DFT results

Sc3AlSi2 in Immm
functional: vdW-DF3-opt2
cell volume V (12 atoms): 223.2 Å³

trigonal Li2NbF6 in P-31m
functional: SevenNet-0 (machine-learned potential)
unit cell volume: 103.0 Å³
number of formula units Z: 1